Simulation summary

r2SCAN predicts that orthorhombic YCoIn2 (Cmcm) has a unit cell volume of 338.2 Å³, a number of formula units Z of 4 and a volume per atom of 21.14 Å³.